Simulation summary

With r²SCAN, we obtain for Ti6RhPt5 (C2/m) a log moment slope with log volume of 0.84 and a hydrostatic bulk modulus of 208 GPa.